ordered Si0.5Ge0.5 (P6_3mc) by GFN1-xTB (tight binding) -> C44 32.20 GPa, ν (Hill average) 0.283, Vickers hardness predicted by an empirical model 5.852 GPa, vL (polycrystal) 5.955 km s⁻¹, transverse wave speed cT in a polycrystalline solid 3.275 km s⁻¹, elastic-constant Debye temperature TD 381.4 K
Sc3VIr4 (R-3m) by SevenNet-0 (machine-learned potential) -> C44 25.39 GPa, ν (Hill average) 0.429, vL (polycrystal) 4.145 km s⁻¹, transverse wave speed cT in a polycrystalline solid 1.463 km s⁻¹, elastic-constant Debye temperature TD 196.2 K
Mn4C (Pm-3m), same cell size and shape as Mn4N by HSE -> C44 81.96 GPa, maximum spin magnetic moment on a single atom 4.336 μ_B, ν (Hill average) 0.281, vL (polycrystal) 5.449 km s⁻¹, transverse wave speed cT in a polycrystalline solid 3.005 km s⁻¹, elastic-constant Debye temperature TD 419.1 K
BaPb2Te3 (P-3m1) by PET-OMAD-S (machine-learned potential) -> C44 34.84 GPa, ν (Hill average) 0.275, vL (polycrystal) 2.972 km s⁻¹, transverse wave speed cT in a polycrystalline solid 1.654 km s⁻¹, elastic-constant Debye temperature TD 165.7 K
InGeGaTe3 (I4mm) by GGA-PBEsol -> C44 1.91 GPa, ν (Hill average) 0.392
ordered Mg0.5Cd0.5S (P-4m2) by SevenNet-0 (machine-learned potential) -> C44 27.04 GPa, ν (Hill average) 0.347, vL (polycrystal) 4.810 km s⁻¹, transverse wave speed cT in a polycrystalline solid 2.329 km s⁻¹, elastic-constant Debye temperature TD 268.0 K
HfV3P2 (I4mm) by MACE-MPA-0 (machine-learned potential) -> C44 80.09 GPa, ν (Hill average) 0.296
Nb2VC3 (P4/mmm) by PET-OMat-S (machine-learned potential) -> C44 141.7 GPa, ν (Hill average) 0.253, vL (polycrystal) 8.556 km s⁻¹, transverse wave speed cT in a polycrystalline solid 4.923 km s⁻¹, elastic-constant Debye temperature TD 737.6 K
LiMgPt3Si (R3m) by PET-OMAD-S (machine-learned potential) -> C44 52.50 GPa, ν (Hill average) 0.302, vL (polycrystal) 4.601 km s⁻¹, transverse wave speed cT in a polycrystalline solid 2.452 km s⁻¹, elastic-constant Debye temperature TD 327.0 K